Computed values

NiSiTeO6 in No. 149 was studied in HSE06 hybrid DFT, where its highest vibration at Γ, without the longitudinal shift, in HSE06 equals 765 cm⁻¹, its strength of the strongest infrared line in HSE06 equals 2942 km/mol per formula unit, its strength per volume of all the infrared lines in HSE06 equals 71.00 km/mol per Å³, its share of the strongest infrared line in the strength of all, in HSE06 equals 46 % and its frequency of the strongest infrared line in HSE06 equals 611 cm⁻¹.